First-principles data

triclinic C18H20CuN2O10S2 [P-1] / r2SCAN+rVV10 / magnetic moment per atom 0.0 Bohr magnetons per atom
tetragonal BaSrAg2Se2F2 [P4mm] / r²SCAN / hole effective mass in the ab plane 0.65 m₀ / mh* along c 34 m₀
B3 zinc oxide / r²SCAN / average Bader volume of Zn 10.5 Å^3 / average Bader volume of O 13.1 Å^3
monoclinic Ti11Mn8SnH8 [C2/m] / r²SCAN / theoretical density 5.48 g/cc / crystal binding energy relative to isolated atoms 3.84 eV per atom / DOS at the Fermi level 0.64 per eV per atom
monoclinic pentacene [P21] / r2SCAN+rVV10 with HSE06 band edges / p-type doping limit above the VBM -0.75 eV
Cs2TlMoF6 [Fm-3m] / HSE06 / computed bandgap 3.9 eV
triclinic AgNbS3 [P-1] / r2SCAN+rVV10 / compression modulus 45 GPa
(10-10)-oriented hexagonal GdAuIn surface [P-62m], top layer Gd, then Au / r²SCAN / isotropic part of the surface stress tensor (positive for tension) 1.3 N/m